Computed values

| formula | space group | method | result |
|---|---|---|---|
| TiCoAl2 | R-3m | PET-OMat-S (machine-learned potential) | volume of the conventional unit cell (hexagonal axes) 174.1 Å³; number of atoms in the cell 12; volume per atom 14.51 Å³ |
| SbAl5P3As3 | Cm | PBE | volume of the conventional unit cell (24 atoms) 547.1 Å³; volume per atom 22.79 Å³ |
| SnGe3C4 | Amm2 | PBEsol | volume of the conventional unit cell 216.2 Å³; number of atoms in the cell 16 |
| cubic NaAg3HfTe4 | P-43m | AM05 | volume of the conventional unit cell 285.9 Å³; number of formula units Z 1; volume per atom 31.77 Å³ |